Computed values

Formula & Functional & Remark & Vibrational entropy at 300 K [k_B per atom] & Zero-point energy [meV/atom] \\
\hline
a-Al$_{24.3}$Si$_{13.1}$O$_{62.6}$ & r2SCAN+rVV10 & a learned potential made the glass & 1.61 & 96.3 \\
a-Al$_{19.8}$B$_{13.3}$P$_{4.9}$O$_{62}$ & r2SCAN+rVV10 & a learned potential made the glass & 1.60 & 108 \\
a-GeSe & r2SCAN+rVV10 & a learned potential made the glass & 4.79 & 26.7 \\
amorphous Al63Sc23Si14 oxynitride with 50% N & r2SCAN+rVV10 & a learned potential made the glass & 1.59 & 90.4 \\
amorphous Hf49Al40Zn11 oxide & r2SCAN+rVV10 & a learned potential made the glass & 2.14 & 75.4 \\
a-Si$_{16.9}$B$_{10.2}$P$_{6.8}$O$_{66.1}$ & r2SCAN+rVV10 & a learned potential made the glass & 1.67 & 112 \\
amorphous Co83Zr17 & r²SCAN & a learned potential made the glass & 3.76 & 33.9 \\
a-Si$_{21}$Ca$_{16}$B$_{4.1}$O$_{48.3}$N$_{10.6}$ & r2SCAN+rVV10 & a learned potential made the glass & 1.92 & 92.6 \\
melt-quenched amorphous (SiO2)0.701(B2O3)0.201(P2O5)0.097 & r2SCAN+rVV10 & a learned potential made the glass & 1.66 & 112 \\
a-Si$_{33.8}$Al$_{7.4}$O$_{18.8}$N$_{40}$ & r2SCAN+rVV10 & a learned potential made the glass & 1.31 & 107 \\
amorphous iron-boron alloy (68 at.% Fe and 32 at.% B) & r²SCAN & a learned potential made the glass & 2.59 & 57.8 \\
amorphous silicon-nitrogen-oxygen (65 at.% Si, 30 at.% N and 5 at.% O, density 2.504 g/cm³) & r2SCAN+rVV10 & a learned potential made the glass & 1.77 & 86.5 \\